Formula & Space group & Case & Functional & Remark & Result \\
\hline
CaGa₂O₄ & Pna2₁, #33 & substitutional Mg on the Ga site (Mg(Ga)), at (0.15, 0.24, 0.35) on Wyckoff site 4a, growth optimized to form this defect & r²SCAN with HSE06 band edges & - & formation energy (charge +3, Fermi level at VBM) 1.10 eV; formation energy (charge +2, Fermi level at VBM) 0.99 eV; formation energy (charge +1, Fermi level at VBM) 2.48 eV; formation energy (charge 0, Fermi level at VBM) 2.46 eV; formation energy (charge -1, Fermi level at VBM) 3.82 eV \\
SiSe2 & P21/c & interstitial Se, in the growth that favours it most & r²SCAN+rVV10 with HSE06 band edges & further charges may be stable & formation energy (charge +2, Fermi level at VBM) 0.48 eV; formation energy (charge +1, Fermi level at VBM) 0.37 eV; formation energy (charge 0, Fermi level at VBM) 0.88 eV; formation energy (charge -1, Fermi level at VBM) 3.88 eV; formation energy (charge -2, Fermi level at VBM) 6.79 eV \\
monoclinic LaTaO₄ & - & Ta antisite on the La site (Ta(La)), at the defect's most favorable μ limit & r²SCAN with HSE06 band edges & further charges may be stable & formation energy (charge +2, Fermi level at VBM) -6.53 eV; formation energy (charge +1, Fermi level at VBM) -2.23 eV \\
langasite-type La₃Ga₅SnO₁₄ & - & substitutional Cr on the Sn site (Cr(Sn)), at the defect's most favorable μ limit & r²SCAN with HSE06 band edges & By its imaginary polar vibration the perfect crystal would distort at 0 K, and these numbers are for the undistorted form & formation energy (charge +2, Fermi level at VBM) -2.80 eV; formation energy (charge +1, Fermi level at VBM) -1.47 eV; formation energy (charge 0, Fermi level at VBM) 0.30 eV; formation energy (charge -1, Fermi level at VBM) 2.95 eV \\
Hg2Ge2AsP3 & C2 & Sb on Ge's site, in the growth that favours it most & r²SCAN with HSE06 band edges & - & formation energy (charge +1, Fermi level at VBM) 0.58 eV; formation energy (charge 0, Fermi level at VBM) 1.07 eV \\
AgPS & Pnma, #62 & substitutional O on the S site (O(S)), at the defect's most favorable μ limit & r²SCAN with HSE06 band edges & - & formation energy (charge 0, Fermi level at VBM) 0.76 eV \\
Y2ScN3 & P-3m1 & C on N's site, site 2d at 1/3 2/3 0.85, in the growth that favours it most & r²SCAN with HSE06 band edges & - & formation energy (charge +3, Fermi level at VBM) 0.42 eV; formation energy (charge +2, Fermi level at VBM) 1.18 eV; formation energy (charge 0, Fermi level at VBM) 1.02 eV; formation energy (charge -1, Fermi level at VBM) 1.64 eV \\
BeAs₂ & C2/c, #15 & substitutional P on the As site (P(As)), Wyckoff site 8f, x = 0.17, y = 0.06, z = 0.93, optimal growth conditions for forming this defect & r²SCAN with HSE06 band edges & - & formation energy (charge 0, Fermi level at VBM) 0.04 eV \\
Pb₆B₁₀O₂₁ & P1̄, #2 & missing B atom (v(B)), Wyckoff position 2i (0.28, 0.83, 0.24), at the chemical potential limit that most favours the defect & r²SCAN with HSE06 band edges & further charges may be stable & formation energy (charge +1, Fermi level at VBM) 2.12 eV; formation energy (charge 0, Fermi level at VBM) 3.54 eV; formation energy (charge -1, Fermi level at VBM) 5.03 eV; formation energy (charge -2, Fermi level at VBM) 6.43 eV; formation energy (charge -3, Fermi level at VBM) 8.35 eV \\
ZnGa₂S₄ & P4̄2m, #111 & substitutional Li on the Zn site (Li(Zn)), at the defect's most favorable μ limit & r²SCAN with HSE06 band edges & further charges may be stable & formation energy (charge 0, Fermi level at VBM) 1.11 eV; formation energy (charge -1, Fermi level at VBM) 1.89 eV \\
Li2HfF6 & P-31m & interstitial H, in the growth that favours it most & r²SCAN with HSE06 band edges & - & formation energy (charge +1, Fermi level at VBM) -3.82 eV; formation energy (charge -1, Fermi level at VBM) 9.54 eV \\
orthorhombic CaTiO3 & Pnma & F on O's site, site 4c at 0.48 0.25 0.58, in the growth that favours it most & r²SCAN with HSE06 band edges & further charges may be stable; By its imaginary polar vibration the perfect crystal would distort at 0 K, and these numbers are for the undistorted form & formation energy (charge +1, Fermi level at VBM) -3.55 eV; formation energy (charge 0, Fermi level at VBM) 0.38 eV \\
anatase TiO2 & I41/amd & Cl on O's site, in the growth that favours it most & r²SCAN with HSE06 band edges & further charges may be stable & formation energy (charge 0, Fermi level at VBM) 2.06 eV \\
monoclinic AlNbO₄ & - & substitutional Si on the Al site (Si(Al)), at the defect's most favorable μ limit & r²SCAN with HSE06 band edges & further charges may be stable & formation energy (charge +1, Fermi level at VBM) -2.44 eV \\
2H-MoSeS & - & H at an interstitial site (Hᵢ), at the defect's most favorable μ limit & r²SCAN+rVV10 with HSE06 band edges & - & formation energy (charge +1, Fermi level at VBM) 1.22 eV; formation energy (charge 0, Fermi level at VBM) 2.17 eV; formation energy (charge -1, Fermi level at VBM) 3.49 eV \\
tri-alpha-PbO2-type ZnTa₂O₆ & - & Ta self-interstitial (Taᵢ), at the defect's most favorable μ limit & r²SCAN with HSE06 band edges & further charges may be stable & formation energy (charge +3, Fermi level at VBM) -7.28 eV; formation energy (charge +2, Fermi level at VBM) -3.29 eV; formation energy (charge +1, Fermi level at VBM) 0.75 eV; formation energy (charge 0, Fermi level at VBM) 5.00 eV \\
CuPt-ordered Ga2AsP & R3m & C on As's site, in the growth that favours it most & r²SCAN with HSE06 band edges & - & formation energy (charge 0, Fermi level at VBM) 2.03 eV; formation energy (charge -1, Fermi level at VBM) 2.07 eV \\
AgScS₂ & P3̄m1, #164 & substitutional P on the S site (P(S)), at the defect's most favorable μ limit & r²SCAN with HSE06 band edges & - & formation energy (charge 0, Fermi level at VBM) 2.62 eV; formation energy (charge -1, Fermi level at VBM) 3.12 eV \\
bismuthinite (Bi₂S₃) & - & Bi self-interstitial (Biᵢ), at the defect's most favorable μ limit & r²SCAN+rVV10 with HSE06 band edges & - & formation energy (charge +3, Fermi level at VBM) -1.97 eV; formation energy (charge +2, Fermi level at VBM) -0.36 eV; formation energy (charge +1, Fermi level at VBM) 0.72 eV \\
La₃CuSiS₇ & P6₃, #173 & Cu antisite on the Si site (Cu(Si)), at the defect's most favorable μ limit & r²SCAN with HSE06 band edges & - & formation energy (charge 0, Fermi level at VBM) 1.55 eV; formation energy (charge -2, Fermi level at VBM) 3.45 eV; formation energy (charge -3, Fermi level at VBM) 5.12 eV \\
B₂AsP & P4̄m2, #115 & substitutional Se on the As site (Se(As)), at the defect's most favorable μ limit & r²SCAN with HSE06 band edges & further charges may be stable & formation energy (charge +1, Fermi level at VBM) 0.49 eV; formation energy (charge 0, Fermi level at VBM) 2.21 eV \\
BaSrZn₂O₂Se₂ & P3m1, #156 & substitutional N on the Se site (N(Se)), 1b site (1/3, 2/3, 0.21), under the growth conditions most favorable for the defect & r²SCAN with HSE06 band edges & - & formation energy (charge +1, Fermi level at VBM) 3.08 eV; formation energy (charge 0, Fermi level at VBM) 2.89 eV; formation energy (charge -1, Fermi level at VBM) 3.95 eV \\
Mg₂GeO₄ & Imma, #74 & H at an interstitial site (Hᵢ), at the defect's most favorable μ limit & r²SCAN with HSE06 band edges & - & formation energy (charge +1, Fermi level at VBM) -1.73 eV; formation energy (charge -1, Fermi level at VBM) 7.11 eV \\
Ag₃HfF₇ & Cm, #8 & substitutional O on the F site (O(F)), 4b (0.36 0.19 0.86), allowed μi giving the lowest defect E_form & r²SCAN with HSE06 band edges & - & formation energy (charge +1, Fermi level at VBM) 0.65 eV; formation energy (charge 0, Fermi level at VBM) 1.74 eV; formation energy (charge -1, Fermi level at VBM) 3.53 eV \\
monoclinic Ga₂O₃ & - & substitutional Er on the Ga site (Er(Ga)), Wyckoff position 4i (0.34, 0, 0.19), at the chemical potential limit that most favours the defect & r²SCAN with HSE06 band edges & - & formation energy (charge 0, Fermi level at VBM) 1.25 eV \\
TaI₂Cl₃ & P1̄, #2 & substitutional Mo on the Ta site (Mo(Ta)), in equilibrium with the host's decomposition products & r²SCAN+rVV10 with HSE06 band edges & - & formation energy (charge +1, Fermi level at VBM) 1.47 eV; formation energy (charge 0, Fermi level at VBM) 1.96 eV; formation energy (charge -1, Fermi level at VBM) 3.52 eV; formation energy (charge -2, Fermi level at VBM) 6.17 eV \\
wurtzite-derived Mg₂PN₃ & - & substitutional vanadium on the Mg site, at the defect's most favorable μ limit & r²SCAN with HSE06 band edges & - & formation energy (charge -3, Fermi level at VBM) 16.35 eV \\
Bi₄Cu₄S₉ & Pnma, #62 & missing S atom (v(S)), Wyckoff position 4c at (0.19, 0.25, 0.25), growth conditions giving the defect its lowest formation energy & r²SCAN with HSE06 band edges & further charges may be stable & formation energy (charge 0, Fermi level at VBM) 0.61 eV; formation energy (charge -1, Fermi level at VBM) 1.76 eV; formation energy (charge -2, Fermi level at VBM) 2.78 eV \\
CdGa₄As₄S & R3m, #160 & substitutional In on the Cd site (In(Cd)), at the defect's most favorable μ limit & r²SCAN with HSE06 band edges & - & formation energy (charge +1, Fermi level at VBM) -0.50 eV; formation energy (charge 0, Fermi level at VBM) 0.73 eV; formation energy (charge -1, Fermi level at VBM) 2.56 eV \\
Ru₃Al₂Si₃ & P1̄, #2 & Ru self-interstitial (Ruᵢ), at the defect's most favorable μ limit & r²SCAN with HSE06 band edges & - & formation energy (charge +2, Fermi level at VBM) 2.65 eV; formation energy (charge +1, Fermi level at VBM) 2.59 eV; formation energy (charge 0, Fermi level at VBM) 2.73 eV; formation energy (charge -1, Fermi level at VBM) 3.08 eV; formation energy (charge -3, Fermi level at VBM) 4.51 eV; formation energy (charge -4, Fermi level at VBM) 5.27 eV \\
α-Zn₂V₂O₇ & - & H at an interstitial site (Hᵢ), at the defect's most favorable μ limit & r²SCAN with HSE06 band edges & - & formation energy (charge +1, Fermi level at VBM) -2.08 eV; formation energy (charge 0, Fermi level at VBM) 0.65 eV \\
CaLaAgTe₃ & P2₁/m, #11 & H at an interstitial site (Hᵢ), at the defect's most favorable μ limit & r²SCAN+rVV10 with HSE06 band edges & further charges may be stable & formation energy (charge +1, Fermi level at VBM) 1.13 eV; formation energy (charge 0, Fermi level at VBM) 1.99 eV; formation energy (charge -1, Fermi level at VBM) 2.70 eV \\